{"formula": "Zr5Ir3N", "sg": "P6_3/mcm", "xc": "a learned potential, quasi-harmonic to first order, at constant pressure, on a structure that the potential relaxed and DFT didn't", "heat capacity at constant pressure at 300 K by a learned potential [J/(mol K)]": 209.7}